DFT results

[HSE06 + SOC] BaSr₃Ti₄O₁₂ in P4/mmm, n-type conduction: thermopower at 900 K for a doping level of 1e+18 cm⁻³ = -745 μV K⁻¹, thermopower at 900 K for a doping level of 1e+19 cm⁻³ = -547 μV K⁻¹, thermopower at 900 K for a doping level of 1e+20 cm⁻³ = -350 μV K⁻¹, thermopower at 900 K for a doping level of 1e+21 cm⁻³ = -164 μV K⁻¹
[r2SCAN] GeO2 in I-4m2: stiffness coefficient c11 = 52.1 GPa, stiffness coefficient c12 = 29.1 GPa, stiffness coefficient c13 = 11.9 GPa, stiffness coefficient c33 = 43.3 GPa, stiffness coefficient c44 = 23.4 GPa, stiffness coefficient c66 = 16.8 GPa
[r2SCAN] ilmenite-type ZnTiO3 in R-3: temperature coefficient of the band gap at room temperature = -0.61 meV/K, zero-point renormalization of the band gap = -588 meV, band gap renormalization at room temperature = -674 meV, thermal shift of the energy gap on going from 0 to 300 K = -86 meV, isotropic average of the electronic dielectric tensor = 5.30
[r2SCAN+rVV10] LaTe2 in P4/nmm: Fermi-level density of states = 0.19 per eV per atom